{"formula": "ZrTiAu", "sg": "I4mm", "xc": "PBEsol+DMFT", "γ [mJ/(mol K²)]": 3.273}
{"formula": "RuPdAl2", "sg": "Fm-3m", "xc": "r²SCAN", "E_above_hull [meV per atom]": 56, "cohesive energy per atom [eV per atom]": 5.24, "total DOS at the Fermi energy [per eV per atom]": 0.36, "Sommerfeld parameter γ from the bare DOS at EF [mJ/(mol K²)]": 3.36, "theoretical density [g cm⁻³]": 8.02}
{"formula": "amorphous silicon-antimony-tellurium-sulfur (23 at.% Si, 5 at.% Sb, 10 at.% Te and 62 at.% S)", "xc": "r2SCAN+rVV10", "remark": "a learned potential made the glass", "vibrational contribution to the entropy at room temperature [k_B per atom]": 3.66, "zero-point energy (ZPE) [meV per atom]": 47.9}
{"formula": "Sc4SnGeC2", "sg": "P-6m2", "xc": "r²SCAN", "E_above_hull [meV per atom]": 14, "cohesive energy per atom [eV per atom]": 5.58, "total DOS at the Fermi energy [per eV per atom]": 0.22, "Sommerfeld parameter γ from the bare DOS at EF [mJ/(mol K²)]": 4.08, "theoretical density [g cm⁻³]": 4.70, "formation energy with SOC [eV per atom]": -0.771}
{"formula": "Hf4Cr", "sg": "I4/m", "xc": "PBEsol+DMFT", "γ [mJ/(mol K²)]": 17.770}
{"formula": "Rh3CoGa4", "sg": "P4/mmm", "xc": "PBEsol+DMFT", "γ [mJ/(mol K²)]": 10.912}
{"formula": "SrSc(BO3)2", "sg": "R-3", "xc": "r²SCAN", "phonon contribution to the entropy (T = 50 K) [J/(mol K)]": 18, "phonon contribution to the entropy (T = 100 K) [J/(mol K)]": 57, "phonon contribution to the entropy (T = 200 K) [J/(mol K)]": 135, "phonon contribution to the entropy (T = 298 K) [J/(mol K)]": 198, "phonon contribution to the entropy (T = 600 K) [J/(mol K)]": 335, "phonon contribution to the entropy (T = 1000 K) [J/(mol K)]": 451}
{"formula": "Cd2Ti3O8", "sg": "C2/m", "xc": "r2SCAN, harmonic, at constant volume", "CV(298 K) from r2SCAN harmonic phonons [J/(mol K)]": 250}
{"formula": "Mo", "sg": "Fd-3m", "xc": "PBEsol+DMFT", "γ [mJ/(mol K²)]": 4.813, "expt.": "Mo (bcc, Im-3m): Sommerfeld coefficient 1.8 mJ/(mol K²)"}
{"formula": "La4AgAl", "sg": "P4/mmm", "xc": "r²SCAN", "E_above_hull [meV per atom]": 42, "cohesive energy per atom [eV per atom]": 3.92, "total DOS at the Fermi energy [per eV per atom]": 0.79, "Sommerfeld parameter γ from the bare DOS at EF [mJ/(mol K²)]": 11.22, "theoretical density [g cm⁻³]": 6.07}
{"formula": "amorphous La-Nb-Zr-Bi-O (cation ratio La:Nb:Zr:Bi = 32:28:28:12)", "xc": "r2SCAN+rVV10", "remark": "a learned potential made the glass", "vibrational contribution to the entropy at room temperature [k_B per atom]": 2.67, "zero-point energy (ZPE) [meV per atom]": 62.0}
{"formula": "TiNi3Pt4", "sg": "I4/mmm", "xc": "r²SCAN", "E_above_hull [meV per atom]": 30, "cohesive energy per atom [eV per atom]": 5.65, "total DOS at the Fermi energy [per eV per atom]": 0.96, "Sommerfeld parameter γ from the bare DOS at EF [mJ/(mol K²)]": 18.08, "theoretical density [g cm⁻³]": 15.39, "formation energy with SOC [eV per atom]": -0.464}